Within HSE06 hybrid DFT, CeK3Sb2S8 (#14) is found to have a maximum spin magnetic moment on a single atom of 0.980 μ_B.
C12H11Cl3CoN6 (#2) (3 GPa) was studied in HSE06+D3(BJ), where its maximum spin magnetic moment on a single atom equals 2.616 μ_B.
Within r2SCAN meta-GGA, TaSn2MnO8 (#71) is found to have a maximum spin magnetic moment on a single atom of 3.475 μ_B and a ΔE relative to the Cmmm configuration of 10.65 meV atom⁻¹.
A neutral oxygen vacancy defect (site 1 of 3) in NiSiO3 (#15) (40-atom simulation cell) was studied in HSE06 hybrid DFT, where its maximum spin magnetic moment on a single atom equals 1.769 μ_B.
Within HISS, Cu4FeHf (#216) is found to have a maximum spin magnetic moment on a single atom of 2.968 μ_B.
InMnCsCl6 (#149) was studied in optB88-vdW, where its maximum spin magnetic moment on a single atom equals 4.606 μ_B.
A free-standing 2D crystal of VHf2S4Se2 (#12) (1-layer) was studied in HSE06+D3(BJ), where its maximum spin magnetic moment on a single atom equals 1.126 μ_B.
MoBr3 (#12) (lattice parameters set to MoCl3 values) was studied in HSE06 hybrid DFT, where its maximum spin magnetic moment on a single atom equals 2.071 μ_B.
Within TPSS, TiMnF6 (#225) is found to have a maximum spin magnetic moment on a single atom of 4.583 μ_B.
VMgBr4 (#10) was studied in HLE17, where its maximum spin magnetic moment on a single atom equals 2.817 μ_B.
CrBaS2 (#129) (-3% isotropic strain within the (001) plane) was studied in HSE06 hybrid DFT, where its maximum spin magnetic moment on a single atom equals 3.534 μ_B.
Within TM, VLaNaO4 (#129) (uniaxial strain ε = -0.75% along [001]) (remark: not the ground state) is found to have a maximum spin magnetic moment on a single atom of 0.923 μ_B.